Computed values

At the r²SCAN+rVV10 level, Ag2SiTe3 (space group No. 44) shows a G of 13 GPa and a modulus of elasticity of 36 GPa.
According to r²SCAN+rVV10, chalcopyrite MgGeSb2 has a G of 20 GPa and a modulus of elasticity of 53 GPa.
According to r2SCAN, TaCoB2 (space group No. 62) has a G of 194 GPa and a modulus of elasticity of 482 GPa.
At the r2SCAN level, rutile-type OsO2 shows a G of 109 GPa and a modulus of elasticity of 293 GPa.
According to r2SCAN, MgZr4Ru5 (space group No. 123) has a G of 83.2 GPa, a modulus of elasticity of 215 GPa, a Poisson's ratio ν of 0.29, a density of 8.79 g/cc, a bulk modulus B of 171 GPa and an elastic anisotropy index Aᵁ of 0.40.
According to r2SCAN, Ca6In5Bi (space group No. 65) has a G of 21.3 GPa, a modulus of elasticity of 53.6 GPa, a Poisson's ratio ν of 0.26, a density of 4.92 g/cc, a bulk modulus B of 36.9 GPa and an elastic anisotropy index Aᵁ of 1.1.
At the r²SCAN+U level, LuCuO3 (space group No. 62) shows a G of 70 GPa and a modulus of elasticity of 183 GPa.
According to r2SCAN, Sr7NbSi2N9 (space group No. 11) has a G of 50.7 GPa, a modulus of elasticity of 129 GPa, a Poisson's ratio ν of 0.27, a density of 4.73 g/cc, a bulk modulus B of 91.4 GPa and an elastic anisotropy index Aᵁ of 0.39.
At the r²SCAN+U level, BaTm2NiO5 (space group No. 62) shows a G of 80.3 GPa, a modulus of elasticity of 204 GPa, a Poisson's ratio ν of 0.27, a density of 8.63 g/cc, a bulk modulus B of 149 GPa and an elastic anisotropy index Aᵁ of 0.44.
According to r2SCAN, Eu2IrGa3 (space group P63/mmc) has a G of 50.2 GPa, a modulus of elasticity of 124 GPa, a Poisson's ratio ν of 0.24, a density of 9.85 g/cc, a bulk modulus B of 77.1 GPa and an elastic anisotropy index Aᵁ of 0.29.
At the r2SCAN level, HfZrAsP (space group No. 186) shows a G of 85.0 GPa, a modulus of elasticity of 212 GPa, a Poisson's ratio ν of 0.25, a density of 8.17 g/cc, a bulk modulus B of 139 GPa and an elastic anisotropy index Aᵁ of 0.59.
At the r²SCAN+U level, Ba2AlV2F11 (space group No. 145) shows a G of 23.2 GPa, a modulus of elasticity of 61.4 GPa, a Poisson's ratio ν of 0.32, a density of 4.57 g/cc, a bulk modulus B of 53.8 GPa and an elastic anisotropy index Aᵁ of 0.84.